1. α-zirconium monosilicide (Pnma): SevenNet-0 (machine-learned potential) unit cell volume 142.5 Å³, number of formula units Z 4
2. ordered In₀.₅Ga₀.₅Sb (P3m1): PBEsol unit cell volume (4 atoms) 126.2 Å³
3. anti-CdI2-type dititanium oxide: r2SCAN unit cell volume (Z = 1) 36.30 Å³
4. Mo₃IrPtAl₃ (R3): r2SCAN unit cell volume (hexagonal axes, Z = 3) 359.7 Å³